{"formula": "PtRh2Mg3Y3", "sg": "P-62m", "xc": "r²SCAN", "colour parameter L*": 80, "a*": 1, "b* value": 0.00, "chroma in the CIE L*a*b* colour space": 1}
{"formula": "FeV3", "sg": "Pm-3n", "xc": "r²SCAN", "colour parameter L*": 85, "a*": 0.00, "b* value": 4, "chroma in the CIE L*a*b* colour space": 4}
{"formula": "BiPd6Sb2", "sg": "P-62m", "xc": "r²SCAN", "colour parameter L*": 78, "a*": -1, "b* value": 10, "chroma in the CIE L*a*b* colour space": 10}
{"formula": "AuY2Si", "sg": "P2_1/m", "xc": "r²SCAN", "colour parameter L*": 74, "a*": 0.00, "b* value": 6, "chroma in the CIE L*a*b* colour space": 6}